DFT results

* Si2N2O glass, Mg_i, avg. over sites: r²SCAN (remark: the same calculation in HSE06 failed its lab check in oxides; a learned potential made the glass) (2+/1+) thermodynamic transition level above the valence band edge 1.93 eV, (1+/0) thermodynamic transition level above the valence band edge 2.08 eV, (2+/0) thermodynamic transition level above the valence band edge 2.00 eV
* cubic ordered In0.75Ga0.25P (No. 215), C_P: r²SCAN with HSE06 band edges (0/1−) thermodynamic transition level above the valence band edge 0.05 eV, (0/1−) thermodynamic transition level below the conduction band edge 1.52 eV
* α-Al2O3 (No. 167), (Ti_Al–Mg_Al) defect complex: PBE0 (1+/0) thermodynamic transition level above the valence band edge 0.69 eV, (0/1−) thermodynamic transition level above the valence band edge 4.92 eV, (1−/2−) thermodynamic transition level above the valence band edge 7.19 eV
* Sc2TeO6 (P42/mnm), F on O's site, site 4f at 0.29 0.29 0: r²SCAN with HSE06 band edges (1+/1−) thermodynamic transition level above the valence band edge 2.88 eV, (1+/1−) thermodynamic transition level below the conduction band edge 1.46 eV
* monoclinic HfMg2O4 (No. 12), Nb_Hf: DD-RSH-CAM (1+/0) thermodynamic transition level above the valence band edge 4.37 eV, (1+/0) thermodynamic transition level below the conduction band edge 3.06 eV, (0/1−) thermodynamic transition level above the valence band edge 5.93 eV, (0/1−) thermodynamic transition level below the conduction band edge 1.50 eV
* Ge, Br_Ge: r²SCAN with HSE06 band edges (remark: further charges may be stable) (2+/1+) thermodynamic transition level above the valence band edge 0.02 eV, (2+/1+) thermodynamic transition level below the conduction band edge 0.74 eV, (1+/0) thermodynamic transition level above the valence band edge 0.36 eV, (1+/0) thermodynamic transition level below the conduction band edge 0.41 eV
* hexagonal ordered W0.5Mo0.5SeS (No. 187), F_Se: HSE (1+/0) thermodynamic transition level above the valence band edge 0.82 eV, (1+/0) thermodynamic transition level below the conduction band edge 0.44 eV
* monoclinic AgCaS3Sc (No. 11), V_Ca: HSE (remark: further charges may be stable) (2+/0) thermodynamic transition level above the valence band edge 0.20 eV, (2+/0) thermodynamic transition level below the conduction band edge 1.35 eV, (0/2−) thermodynamic transition level above the valence band edge 0.22 eV, (0/2−) thermodynamic transition level below the conduction band edge 1.34 eV
* cubic Ni2O7Sc2 (No. 227), Ni_Sc: HSE (0/1−) thermodynamic transition level above the valence band edge 0.95 eV, (0/1−) thermodynamic transition level below the conduction band edge 1.06 eV
* SbO2F (Cc), O vacancy, site 4a at 0.07 0.08 0.75: r²SCAN with HSE06 band edges (remark: further charges may be stable) (2+/0) thermodynamic transition level above the valence band edge 2.09 eV, (2+/0) thermodynamic transition level below the conduction band edge 1.14 eV
* Hf3ZrO8 (P1), Hf vacancy, site 1a at 0 0.5 0.44: r²SCAN with HSE06 band edges (2−/4−) thermodynamic transition level above the valence band edge 1.75 eV, (2−/4−) thermodynamic transition level below the conduction band edge 4.03 eV
* Al2HfO5 glass, Ca_Al, avg. over sites: r²SCAN (remark: the same calculation in HSE06 failed its lab check; a learned potential made the glass) (0/1−) thermodynamic transition level above the valence band edge 0.36 eV
* orthorhombic KNaTe (No. 62), Nd_Na: DD-RSH-CAM (remark: further charges may be stable; 4f levels left out) (2+/1+) thermodynamic transition level above the valence band edge 2.57 eV, (2+/1+) thermodynamic transition level below the conduction band edge 1.23 eV, (1+/0) thermodynamic transition level above the valence band edge 3.40 eV, (1+/0) thermodynamic transition level below the conduction band edge 0.40 eV
* monoclinic Al2As3K3 (No. 11), Mn_Al: r²SCAN+rVV10 with HSE06 band edges (1+/0) thermodynamic transition level above the valence band edge 0.20 eV, (1+/0) thermodynamic transition level below the conduction band edge 1.89 eV
* Sc2S3 (Fddd), P on S's site, site 32h at 0.12 0.37 0.21: HSE (remark: further charges may be stable) (3+/1+) thermodynamic transition level above the valence band edge 0.77 eV, (3+/1+) thermodynamic transition level below the conduction band edge 1.22 eV, (1+/1−) thermodynamic transition level above the valence band edge 0.89 eV, (1+/1−) thermodynamic transition level below the conduction band edge 1.10 eV
* monoclinic CuInO8W2 (No. 15), V_W: r²SCAN with HSE06 band edges (remark: further charges may be stable) (5−/6−) thermodynamic transition level above the valence band edge 1.64 eV, (5−/6−) thermodynamic transition level below the conduction band edge 0.05 eV